| Crystal | Space group | Functional | Result |
|---|---|---|---|
| orthorhombic Y₂Pd₃Ga₅ | No. 36 | r2SCAN | dNN(Pd–Ga) 2.53 Å; dNN(Y–Pd) 2.86 Å; dNN(Y–Ga) 3.00 Å |
| tetragonal RbBa₂Mn₂F₁₁ | No. 139 | r2SCAN+U | dNN(Mn–F) 1.87 Å; dNN(Ba–F) 2.81 Å; dNN(Rb–F) 3.08 Å |
| BaCa3Ga2 | Cmmm | r2SCAN | dNN(Ca–Ga) 3.05 Å; dNN(Ba–Ga) 3.81 Å |
| monoclinic K₂TlPaSe₄ | No. 10 | r2SCAN+rVV10 | dNN(Pa–Se) 2.69 Å; dNN(K–Se) 3.18 Å; dNN(Tl–Se) 3.18 Å |
| trigonal Sr₃MgTc₂O₉ | No. 164 | r2SCAN | dNN(Tc–O) 1.90 Å; dNN(Mg–O) 2.03 Å; dNN(Sr–O) 2.75 Å |
| trigonal Ti₃VAl₂C₂ | No. 156 | r2SCAN | dNN(V–C) 2.04 Å; dNN(Ti–C) 2.09 Å; dNN(V–Al) 2.76 Å; dNN(Ti–Al) 2.86 Å |
| orthorhombic Ti₄VB₆ | No. 65 | r2SCAN | nearest-neighbour spacing d(B–B) 1.72 Å; dNN(Ti–B) 2.30 Å; dNN(V–B) 2.37 Å |
| Ni2Au2Zn3 | C2/m | r2SCAN | nearest-neighbour spacing d(Zn–Zn) 2.45 Å; nearest-neighbour spacing d(Ni–Ni) 2.53 Å; dNN(Ni–Zn) 2.58 Å; dNN(Au–Zn) 2.63 Å |